Computed values

According to r²SCAN, U<sub>2</sub>ReOs in Pmm2, #25 has a V/N of 18.1 Å³ per atom. At the PBEsol level, rock-salt ScAs in Fm-3m, #225 (-2.4% equibiaxial strain in (001)) shows a ρ × λ parallel to the c axis of 36.47 10⁻¹⁶ Ω m², an energy difference ΔE with respect to the unstrained lattice of 18.41 meV/atom and an average of the two in-plane principal stresses (tension taken as positive) of -6.575 GPa. According to PBEsol, fluorite-type AuIn<sub>2</sub> (+2% equibiaxial strain in (111)) has an a of 6.595 Å, a density of 9.886 g/cm^3, an avg. NN distance r<sub>NN</sub> of 2.817 Å, a d<sub>min</sub>(In–first shell) of 2.817 Å, a longest In bond length in the first coordination shell of 2.869 Å and an ε<sub>⊥</sub> (normal to the (111) plane) of -1.703 %. In the lab, unstrained AuIn2 (CaF2 type, Fm-3m) shows a = 6.51 Å. In the lab, unstrained AuIn2 (Fm-3m) shows a density of 10.3 g/cm³. At the r2SCAN+rVV10 level, Ca<sub>2</sub>InS<sub>2</sub>Br<sub>3</sub> in C2/m, #12 shows a V/N of 29.5 Å³ per atom. At the GW (G0W0@PBE) level, rock-salt BaS in Fm-3m, #225 (-1% equibiaxial strain in (001)) shows a calculated bandgap of 3.46 eV. As measured, unstrained BaS (rock salt, Fm-3m) has a band gap of 3.8 eV (indirect). At the rev-vdW-DF2 level, NbMoPt<sub>6</sub> in P-6m2, #187 (-2% uniaxial deformation along [0001]) shows a V/N of 15.4 Å³ per atom. According to PBE, CaCN<sub>2</sub> in R-3m, #166 (-0.8% equibiaxial strain in (0001)) has a directionally averaged hole effective mass (harmonic mean) of 0.861 m_e, an energy difference ΔE with respect to the unstrained lattice of 0.639 meV/atom and an average of the two in-plane principal stresses (tension taken as positive) of -0.873 GPa. At the the Bethe-Salpeter equation (on r2SCAN's bands) level, ScOBr in Cmcm, #63 shows a Bethe-Salpeter binding energy E<sub>b</sub> of the first singlet exciton of 0.879 eV, an energy of the first bright exciton relative to the lowest singlet exciton of 1 meV, a total oscillator strength density of the lowest-lying bright exciton of 2.29 per nm³, a polarization-maximized oscillator strength of the lowest bright excitonic transition of 6.9 per nm³ and an energy of the lowest singlet exciton relative to the lowest triplet of 94.8 meV. At the r2SCAN+U level, K<sub>2</sub>MnOF<sub>4</sub> in P4/mmm, #123 shows a formation energy of -2.71 eV per atom. At the HSE06 level, tetragonal BiOBr in P4/nmm, #129 shows a calculated bandgap of 3.14 eV. In experiments on it, the band gap is 2.64 eV (PbFCl type). According to r²SCAN, delta-NbH<sub>2</sub> (-1.2% uniaxial deformation along [001]) has a calculated bandgap of 0.00 eV. At the r2SCAN+rVV10 level, NaAsTe<sub>2</sub> in Pc, #7 shows a calculated bandgap of 1.08 eV. At the PBE level, Cu3Be2B2S7 in C2 shows an incompressibility of 99 GPa. At the r2SCAN+rVV10 level, LiHfSe<sub>2</sub> in R-3m, #166 shows a formation energy of -1.45 eV per atom. At the r²SCAN level, spinel CdAl<sub>2</sub>O<sub>4</sub> in Fd-3m, #227 shows a maximum eigenvalue of the hole effective-mass tensor of 1.54 m_e, a splitting between the top two valence bands at the VBM of 0.07 eV, a smallest vertical gap to the next band up among states near the conduction band edge of 4.01 eV and a minimum VB1–VB2 splitting over states near the VBM of 0.00 eV. At the r2SCAN+D4 level, GaGeS in R-3m shows a density of 4.35 g/cm^3 and a formation energy ΔE<sub>cp</sub> relative to the most competing phases of 49 meV/atom. According to r²SCAN, IrAu in P-6m2, #187 has a V/N of 15.9 Å³ per atom. At the r²SCAN level, Ni<sub>2</sub>ZnGa in P4/mmm, #123 shows an incompressibility of 173 GPa. At the r2SCAN+U+rVV10 level, K<sub>3</sub>NaFeCl<sub>6</sub> in C2/m, #12 shows a formation energy of -1.89 eV per atom. At the PBE level, the (010) surface plane of IrPtSi<sub>2</sub> in P2<sub>1</sub>/m, #11 (7.1 Å thin film) shows a mean density of states in a window of roughly ±0.2 eV centred on E<sub>F</sub> of 0.443 states/eV per atom. According to HSE06, double perovskite Cs<sub>2</sub>InSbCl<sub>6</sub> has a calculated direct band gap of 0.74 eV. At the r²SCAN level, La<sub>2</sub>ScGaO<sub>6</sub> in P2<sub>1</sub>/c, #14 shows a net magnetization of 0.00 μB per atom. According to PBE, ZrGeSb in P4/nmm has a density of 7.39 g/cm^3, a formation energy ΔE<sub>cp</sub> relative to the most competing phases of -13 meV/atom, a cohesive energy per atom of 4.81 eV per atom and a DOS at E<sub>F</sub> of 0.34 per eV per atom. According to r²SCAN, PtTl in P6<sub>3</sub>/mmc, #194 has an electron-phonon resistivity at 300 K of 6.6 uOhm cm.